Computed values

[r²SCAN+rVV10 shifted to the HSE06 gap] C14H11Cl2N [P21, monoclinic]: direct absorption edge (α = 1 μm⁻¹) = 3.06 eV, calculated absorption onset relative to the band gap = 0.00 eV, direct absorption edge (α = 10 μm⁻¹) = 3.06 eV, direct optical absorption coefficient α at λ = 589 nm = 0.00 per μm, ideal solar cell efficiency for a 0.5 μm thick absorber with direct absorption only = 4.0 %